Calculated properties

crystal, symmetry, system, experimental value, theory, remark, result
calcium tungsten nitride (CaWN2), "I-42d, #122", -, -, HSE06, -, computed band gap 0.00 eV
Mg-Au-Bi compound Mg4AuBi, "Pmc2_1, #26", -, -, r²SCAN, -, Au 5d partial density of states at the Fermi level per eV per Au atom 0.024; Bi 6s partial density of states at the Fermi level per eV per Bi atom 0.012; Bi 6p partial density of states at the Fermi level per eV per Bi atom 0.20
CoGa2O4, Fd-3m, -, "thermal conductivity 13.4 W/(m K) (spinel, single crystal, 298 K)", HSE06, without scattering by spins, "κL along a at room temperature (HSE06, BTE) 24.71 W/(m K); κL along b at room temperature (BTE, HSE06) 24.71 W/(m K); lattice thermal conductivity along the c axis at room temperature (BTE, HSE06) 24.71 W/(m K); average isotopically pure lattice thermal conductivity at room temperature (BTE, HSE06) 24.85 W/(m K); largest principal value of the lattice thermal conductivity tensor at room temperature (HSE06, phonon BTE) 24.71 W/(m K)"
ZrNiGe, Pnma, -, -, r²SCAN, -, "plasma energy ħω_p 1.19 eV; vF,rms 2.37 ×10⁵ m/s; ρλ 92.2 ×10⁻¹⁶ Ω m²; ωp,min 0.94 eV; ħω_p (max) 1.35 eV; ρ × λ (best axis) 72.6 ×10⁻¹⁶ Ω m²"
gold indium antimonide (Au6InSb), "P4/mmm, #123", -, -, r²SCAN, -, interband contribution to ε2 at 3 eV 7.8; interband contribution to ε2 at 5 eV 5.4
AlSb2O6, "P321, #150", -, -, r²SCAN, -, unscreened Drude plasma energy 2.19 eV; smallest eigenvalue of the unscreened plasma frequency tensor 1.71 eV; lowest-energy plasmon 1.56 eV; width of the transparency window above the plasmon 0.64 eV; solar absorptance at zero transmittance 68 %; light transmittance τv of a 10 nm layer 88 %
Sc2TeO6, "P321, #150", -, -, r²SCAN, -, largest electro-optic tensor element rij 0.60 pm/V; maximum n³r 4.91 pm/V; max. EO figure of merit n³r/εr (εr parallel to the field) 0.33 pm/V
Gd-Ir compound GdIr2, "Fd-3m, #227", "(1 1 0)-oriented surface, terminated by half a plane of Ir, with GdIr beneath", -, r²SCAN, -, surface formation energy 2.11 J/m^2